crystal  symmetry  case  theory  remark  result
Ti<sub>8</sub>CuSn<sub>2</sub>  C2/m  -  r2SCAN  -  formation energy -0.23 eV/atom
Sr<sub>3</sub>ReO<sub>6</sub>  P2<sub>1</sub>/c  -  r2SCAN  -  resistivity times mean free path along worst axis 827 ×10⁻¹⁶ Ω m²; spin polarisation of current 100 %
ErCu4Ag  F-43m  -  r2SCAN  -  shear modulus 44.3 GPa; Young's modulus 119 GPa; Poisson ratio 0.34; density 10.1 g/cm³; hydrostatic bulk modulus 124 GPa; universal anisotropy index 0.00
MgZn2O3  Imm2  Mg vacancy  HSE06  -  transition level above valence band (+2/0) 0.47 eV; transition level below conduction band (+2/0) 2.73 eV; transition level above valence band (0/-1) 1.14 eV; transition level below conduction band (0/-1) 2.07 eV; transition level above valence band (-1/-2) 1.80 eV; transition level below conduction band (-1/-2) 1.41 eV
B2 ScRh  Pm-3m  (100) surface, ending in Sc over Rh and, on the other side, ending in Rh over Sc  r2SCAN  -  mean surface energy 2.36 J/m²; mean tensile surface stress averaged over directions -0.1 N/m
Y(SeO<sub>3</sub>)F  P2<sub>1</sub>/m  -  r2SCAN  -  strongest infrared line 660 cm-1; strongest infrared line's intensity 936 km/mol; total infrared intensity 3424 km/mol; highest polar longitudinal frequency 905 cm-1
CuAu4Zn2Ge  R-3m  -  r2SCAN  -  permittivity at 633 nm (ε1) -19; permittivity at 633 nm (ε2) 24
Ti2NbIn  Cmcm  -  r2SCAN  -  mean Bader charge (Ti) 0.90 e; mean Bader charge (Nb) -0.53 e; mean Bader charge (In) -1.26 e
Hf2ZrNiPd3As4  Pm  -  r²SCAN + SOC  The undoped crystal's own electrons and holes change the coefficient by 10 μV/K or more up to 10²⁰ per cm³ at 300 K, up to 10²¹ at 600 K and up to 10²¹ at 900 K, and the second set's often at heavier doping and lower temperature too. Those values, of which some even have their sign reversed, hang on the overlap, and on giving electrons and holes the same relaxation time. r2SCAN can close a real gap. HSE06 gives these bands no gap  undoped conductivity over relaxation time (third, 300 K) 11 ×10¹⁸ per Ω m s; undoped conductivity over relaxation time (third, 600 K) 12 ×10¹⁸ per Ω m s; undoped conductivity over relaxation time (third, 900 K) 14 ×10¹⁸ per Ω m s
IrSbP  P21/c  Ir vacancy  r²SCAN with HSE06 band edges  further charges may be stable  transition level above valence band (0/-1) 0.77 eV; transition level below conduction band (0/-1) 0.69 eV; transition level above valence band (-1/-2) 0.95 eV; transition level below conduction band (-1/-2) 0.51 eV
K3Mn2Cl2F5  I4/mmm  -  r²SCAN+U  -  quadrupole coupling size (Cl) 10.0 MHz; highest NQR line (Cl) 5.00 MHz
Mg<sub>3</sub>Ag<sub>7</sub>Ga<sub>2</sub>  I4/mmm  -  r2SCAN  -  permittivity at 633 nm (ε1) -17; permittivity at 633 nm (ε2) 15
MgNb<sub>4</sub>O<sub>10</sub>  P1  electrons  r²SCAN + SOC  The undoped crystal's own electrons and holes change the coefficient by 10 μV/K or more up to 10¹⁹ per cm³ at 600 K and up to 10²⁰ at 900 K, and the second set's often at heavier doping and lower temperature too. Those values hang on the gap, and on giving electrons and holes the same relaxation time. r2SCAN usually makes a gap too narrow. HSE06 gives these bands a gap of 1.26 eV  highest power factor over relaxation time (300 K) 12 ×10¹⁰ W/(m K² s); highest power factor over relaxation time (600 K) 25 ×10¹⁰ W/(m K² s); highest power factor over relaxation time (900 K) 33 ×10¹⁰ W/(m K² s)
K2LiInP2  Cmce  -  r2SCAN  -  band centre from the valence band top (filled shells, P 3p) -1.51 eV
La3Pt2Zn2Ge4  Immm  neutral Pt vacancy, Pt-rich  r2SCAN  -  formation energy 2.26 eV
Fe3Ir  P2/m  193Ir Mössbauer spectrum  r2SCAN  -  isomer shift against Ir metal (Ir) 0.88 mm/s